* FeF4 [P21/c]: r2SCAN+U+rVV10 bulk modulus K 30 GPa
* HfMnIrSn [#216]: MACE-MPA-0 (machine-learned potential) bulk modulus K 148 GPa
* rock-salt TiN [Fm-3m]: optB86b-vdW bulk modulus K 292 GPa; vs observed: bulk modulus 277 GPa
* Zr$_3$TaFe$_8$ [#160]: r2SCAN bulk modulus K 149 GPa
* Ti$_5$TaC$_5$ [#12]: r2SCAN bulk modulus K 240 GPa
* Co5AlO8 [R-3m]: r2SCAN+U bulk modulus K 214 GPa
* Hf$_2$FePdSb$_2$ [#122]: r2SCAN bulk modulus K 145 GPa
* TaRh [#123]: r2SCAN bulk modulus K 257 GPa